DFT results

formula, symmetry, system, functional, remark, result
GaLiRh2, "Fm-3m, #225", -, r2SCAN meta-GGA, -, volume-normalized absorption cross section of a small nanosphere in water (400–700 nm) 23 μm²/μm³; volume-normalized absorption cross section of a small nanosphere in water (700–1350 nm) 4.4 μm²/μm³
Au2GaZr, "Fm-3m, #225", -, r2SCAN meta-GGA, -, Au 5d PDOS per atom integrated over occupied states 9.5; normalized first moment of the occupied Au 5d projected density of states about E_F -5.61 eV; Zr 4d PDOS per atom integrated over occupied states 3.1; normalized first moment of the occupied Zr 4d projected density of states about E_F -3.32 eV; Ga 4s PDOS per atom integrated over occupied states 1.3; normalized first moment of the occupied Ga 4s projected density of states about E_F -7.22 eV
B6Cr2Sc, "Immm, #71", -, r2SCAN meta-GGA, -, worst-axis ρ_0λ 23.3 ×10⁻¹⁶ Ω m²
Ag2ZnF4, I-4, -, DFT (PBEsol), -, effective mass of electrons 0.55 m_e
AlAsGaP, "Pmm2, #25", at a pressure of 1.5 GPa, M08-SO, -, calculated band gap 3.52 eV
KPrTe2(10-14)/PbS(100) heterojunction, -, -, r²SCAN+rVV10 with HSE06 band edges, 4f levels left out, ΔE_v (KPrTe2 relative to PbS) -0.135 eV; ΔE_c (KPrTe2 relative to PbS) 1.02 eV
CI2N2Sr2, "C2/m, #12", -, r²SCAN+rVV10, -, C11 75.1 GPa; C12 19.9 GPa; C13 28.0 GPa; C22 49.1 GPa; C23 13.1 GPa; C33 12.6 GPa
CsCl-type GaRh, -, -, r2SCAN meta-GGA, -, unscreened Drude plasma energy 5.28 eV; energy of the lowest plasmon mode 19.51 eV; solar absorptance of an opaque sample 47 %; luminous transmittance of a 10 nm thick film 27 %; mean interband ε″ (800–2500 nm) 17
Pb3SI3Br, P21/m, -, r²SCAN+rVV10 shifted to the HSE06 gap, -, "calculated absorption onset relative to the band gap 0.37 eV; direct absorption onset at α = 10 μm⁻¹ 3.50 eV; linear absorption coefficient (direct transitions, 589 nm) 0.00 per μm; ideal solar cell efficiency for a 0.5 μm thick absorber with direct absorption only 4.9 %"
ScNi2In, Fm-3m, -, r2SCAN meta-GGA, -, crystallographic density D_x 7.65 g cm⁻³; energy relative to competing phases 7 meV per atom; cohesive energy (E_coh) 4.39 eV atom⁻¹; DOS at E_F 0.58 per eV per atom
CuCrVS4, Imma, -, r2SCAN meta-GGA, -, worst-axis ρ_0λ 64.0 ×10⁻¹⁶ Ω m²; transport spin polarisation 70 %
GaAl3P3Sb, Cm, -2% uniaxial strain along [010], DFT (PBEsol), -, frequency of the lowest Γ-point optical mode (negative values denote imaginary frequencies) 51.37 cm^-1
Fe6RhRu, "Pmma, #51", "(001) slab, slab: large", RPBE, -, nitrogen adsorption energy calculated with the RPBE functional -0.50 eV; oxygen adsorption energy calculated with the RPBE functional 0.20 eV; nitrogen adsorption energy minus oxygen adsorption energy calculated with the RPBE functional -0.70 eV
melt-quenched amorphous 48.8Al2O3–27.2CaO–11.2B2O3–12.8SiO2 (mol%), -, -, r²SCAN+rVV10, a learned potential made the glass, harmonic vibrational heat capacity per unit mass at 500 K 0.996 kJ/(kg K); harmonic vibrational heat capacity per unit mass at 600 K 1.05 kJ/(kg K)
Sn2Be2SSe3, P3m1, -, r2SCAN meta-GGA, doubtful: the gap is so narrow that the bands may be inverted, directionally averaged hole effective mass (harmonic mean) 0.664 m_e
La4O12Zr3, "P-1, #2", positive charge carriers (holes), HSE06 with spin–orbit coupling, -, (S²σ/τ)_max at T = 300 K 12 ×10¹⁰ W/(m K² s); (S²σ/τ)_max at T = 600 K 16 ×10¹⁰ W/(m K² s); (S²σ/τ)_max at T = 900 K 18 ×10¹⁰ W/(m K² s)
EuGe7Ir3, "R-3c, #167", -, r2SCAN meta-GGA, -, Eu-projected spin moment magnitude from a calculation with spin-orbit coupling 6.62 μB
B2Fe8YZr, "P6/mmm, #191", -, r2SCAN meta-GGA, -, Y 4d PDOS per atom integrated over occupied states 2.3; normalized first moment of the occupied Y 4d projected density of states about E_F -2.45 eV; Zr 4d PDOS per atom integrated over occupied states 3.0; normalized first moment of the occupied Zr 4d projected density of states about E_F -2.66 eV; Fe 3d PDOS per atom integrated over occupied states 6.7; normalized first moment of the occupied Fe 3d projected density of states about E_F -2.62 eV
SbSiSe4, C2/m, -, "PET-MAD, harmonic, on a structure that the potential relaxed and DFT didn't", -, "wavenumber of the lowest-lying q = 0 optical phonon computed with an ML potential (negative for an unstable mode) 26 cm^-1; maximum phonon frequency at Γ from a machine-learned interatomic potential (no NAC) 474 cm^-1; lowest vibrational wavenumber among modes that double the unit cell (machine-learned force field, negative when imaginary) 8 cm^-1; MLIP minimum phonon frequency ω_min (negative if imaginary, otherwise 0) 0 cm^-1; upper limit of the phonon spectrum predicted by an ML potential 475 cm^-1; mean phonon frequency ⟨ω⟩ (MLIP) 164 cm^-1"
Ge6Mn7Y4, "Im-3m, #229", -, r2SCAN meta-GGA, -, K_0 82 GPa
AgF6IrLi, "C2/c, #15", -, r²SCAN shifted to the HSE06 gap, -, RI (long-wavelength limit) 1.91; clamped-ion dielectric permittivity ε(∞) 3.64; real part of the complex refractive index at 589 nm 1.64; long-wavelength birefringence 0.361; birefringence Δn at 589 nm 0.153; direct absorption onset at α = 1 μm⁻¹ 1.66 eV
MoS4Se4W3, "P-6m2, #187", T/K = 300, r²SCAN+rVV10, -, lattice thermal conductivity along the a axis within a single 100 nm grain 32 W/m·K; intragranular κ_lat along the b axis (grain size 100 nm) 32 W/m·K; grain-interior phonon thermal conductivity parallel to c at 100 nm grain size 0.36 W/m·K
a-Zr61W39, -, -, r2SCAN meta-GGA, a learned potential made the glass; some cells are partly ordered; this method failed its lab check, total thermal conductivity κ_tot at T = 300 K 5.55 W/m·K; electron thermal conductivity at 300 K 5.01 W/m·K; phononic thermal conductivity k_ph at 300 K 0.54 W/m·K
ZrNi2P2, I4/mmm, -, r2SCAN meta-GGA, -, percentage lattice strain Δa/a at 1% volume dilatation 0.34; percent c-axis strain at 1% volumetric strain 0.31